rhombohedral Na6Pb3P4S16 in #160 by r²SCAN -> in-plane (ab) hole effective mass 3.5 m_0, c-axis hole mass m_h,c 0.84 m_0
rhombohedral CoSnF6 in #148 by HSE -> magnetic moment per atom 0.4 μ_B/atom